| Compound | Space group | Method | vF,rms [×10⁶ m/s] | Allen–Dynes logarithmically averaged phonon energy [meV] | α²F(ω)/ω-weighted RMS phonon energy [meV] | Product λ⟨ω²⟩ of electron-phonon coupling strength and mean-square phonon energy [meV²] | Phonon energy at which the cumulative electron-phonon coupling λ(ω) reaches half its total [meV] | Phonon cutoff energy [meV] |
|---|---|---|---|---|---|---|---|---|
| intermetallic TaW | P21/m | DFT-r2SCAN | 0.68 | 15 | 18 | 130 | 18 | 26 |
| Zr5GeSb3 | P63/mcm | PBEsol + SOC | 0.31 | 17 | 19 | 130 | 18 | 34 |
| fluorite-type PtAl2 | Fm-3m | DFT-r2SCAN | 1.08 | 16 | 24 | 250 | 14 | 41 |